Calculated properties

1. TiTe₂ (space group P6₃/mmc): vdW-DF2 density of states N(E) averaged over approximately EF ± 0.2 eV 0.952 states/eV per atom
2. InAlAs2 (space group R3m), Fe on In's site, in the growth that favours it most: r2SCAN+rVV10 with HSE06 band edges E_f(q = +2, EF = E_VBM) 1.64 eV, E_f(q = +1, EF = E_VBM) 1.04 eV, E_f(q = 0, EF = E_VBM) 0.91 eV, E_f(q = -1, EF = E_VBM) 1.73 eV, E_f(q = -2, EF = E_VBM) 3.55 eV
3. Sn (100)/W₂C (111) interface: r2SCAN+rVV10 work of separation (WoS) 2.37 J/m², work of adhesion (capped at twice the metal surface energy) 1.19 J/m², equilibrium contact angle 0 °, interfacial separation 1.59 Å
4. CePaO₄ (space group I4₁/amd): DFT (r2SCAN) mean Bader effective charge QB of Ce 2.21 e, mean Bader effective charge QB of Pa 2.93 e, mean Bader effective charge QB of O -1.29 e
5. Mn₃Ga₂Al₂(100) slab (space group C2/m), 8.1 Å film: HISS net magnetic moment μ 1.6 μB/atom
6. KCa₄(BO₃)₃ (space group Ama2), vacancy on the O sublattice, site 4b at 0.25 0.03 0.59, in the growth that favours it most: r2SCAN with HSE06 band edges (remark: further charges may be stable) E_f(q = +2, EF = E_VBM) -5.82 eV, E_f(q = +1, EF = E_VBM) -2.05 eV, E_f(q = 0, EF = E_VBM) 1.59 eV, E_f(q = -1, EF = E_VBM) 7.42 eV, E_f(q = -2, EF = E_VBM) 13.50 eV
7. SnZrMoSe₆ (space group P3m1): r2SCAN+rVV10 cell parameter a 3.678 Å, c lattice constant 18.45 Å, D_calc 5.991 g/cm3, mean nearest-neighbour distance 2.647 Å
8. NbZnGa (space group Amm2): DFT (r2SCAN) bulk elastic modulus 159 GPa